Simulation summary

Ni10HgAu (C2/m), +6.75% [010]/[100] shear strain by PBEsol+DMFT → electronic heat capacity coefficient γ 228.2 mJ/(mol K²)
Zr15Ru (Pm-3m) by PBEsol+DMFT → electronic heat capacity coefficient γ 47.70 mJ/(mol K²)
Ba2NiAuAs2 (P-6m2) by PBEsol+DMFT → electronic heat capacity coefficient γ 12.414 mJ/(mol K²)
TiTa2Ge2Si4 (C222) by PBEsol+DMFT → electronic heat capacity coefficient γ 5.373 mJ/(mol K²)
Co3Al(110) surface (Fm-3m), film thickness 4.0 Å by PBEsol+DMFT → electronic heat capacity coefficient γ 112.52 mJ/(mol K²)
Co3Ni4 (R3), +4.5% [1-100]/[0001] shear strain by PBEsol+DMFT → electronic heat capacity coefficient γ 130.62 mJ/(mol K²)
RhCoAl2 (P4/mmm) by PBEsol+DMFT → electronic heat capacity coefficient γ 4.900 mJ/(mol K²)
Ti3Pt (Pm-3n) by PBEsol+DMFT → electronic heat capacity coefficient γ 16.264 mJ/(mol K²)
Co2In2Cu (R3m), on the lattice of Co2Ag2Cu by PBEsol+DMFT → electronic heat capacity coefficient γ 34.845 mJ/(mol K²)
Mo6Co (I4/mmm) by PBEsol+DMFT → electronic heat capacity coefficient γ 46.312 mJ/(mol K²)
Sr3Pd6Sn3As2P (Fmm2) by PBEsol+DMFT → electronic heat capacity coefficient γ 10.90 mJ/(mol K²)
Co2PdGeSi2 (P4/mmm), 3 GPa by PBEsol+DMFT → electronic heat capacity coefficient γ 28.404 mJ/(mol K²)